First-principles data

Task: estimate the phonons alone in r2SCAN, at 300 K result for cubic TiWTc2 (Fm-3m, no. 225).
Answer: mean free path of conduction electrons at room temperature with the r2SCAN meta-GGA 31.7 nm

Q: What does phonons alone in r2SCAN, at 300 K give for rhombohedral Li3Pd2Pt (R-3c, no. 167)?
A: The mean free path of conduction electrons at room temperature with the r2SCAN meta-GGA is 26.3 nm.

Q: What does phonons alone in r2SCAN, at 300 K give for tetragonal CaRh2P2 (I4/mmm, no. 139)?
A: The mean free path of conduction electrons at room temperature with the r2SCAN meta-GGA is 5.1 nm.

Q: What does phonons alone in r2SCAN, at 300 K give for ZrGaAl2 (I4/mmm)?
A: The mean free path of conduction electrons at room temperature with the r2SCAN meta-GGA is 18.0 nm.